## BiIn<sub>2</sub>Cu<sub>3</sub> (Amm2)
DFT (r2SCAN) results
longest Bi–X distance (X = first-shell neighbor): 3.071 angstrom